First-principles data

Crystal & Space group & Functional & Result \\
\hline
LaYCu$_{2}$As$_{4}$ & P4mm & r²SCAN & distance to the convex hull 7 meV per atom; atomization energy per atom 4.37 eV atom⁻¹; Fermi-level density of states 0.21 per eV per atom; unrenormalized Sommerfeld coefficient γ$_{0}$ 4.00 mJ/(mol K²); ρ 6.87 g cm⁻³ \\
Fe$_{8}$RhS$_{8}$ & Fmmm & r²SCAN & distance to the convex hull 24 meV per atom; atomization energy per atom 4.41 eV atom⁻¹; Fermi-level density of states 0.27 per eV per atom; unrenormalized Sommerfeld coefficient γ$_{0}$ 10.9 mJ/(mol K²); ρ 4.77 g cm⁻³ \\
LaGaAl$_{3}$ & I4mm & r²SCAN & distance to the convex hull 0.0 meV per atom; atomization energy per atom 3.98 eV atom⁻¹; Fermi-level density of states 0.50 per eV per atom; unrenormalized Sommerfeld coefficient γ$_{0}$ 5.85 mJ/(mol K²); ρ 4.65 g cm⁻³ \\
SrY$_{2}$Sn$_{9}$ & P4/mmm & r²SCAN & distance to the convex hull 76 meV per atom; atomization energy per atom 3.68 eV atom⁻¹; Fermi-level density of states 0.53 per eV per atom; unrenormalized Sommerfeld coefficient γ$_{0}$ 14.9 mJ/(mol K²); ρ 6.91 g cm⁻³; ΔH$_{f}$ (incl. SOC) -0.394 eV atom⁻¹ \\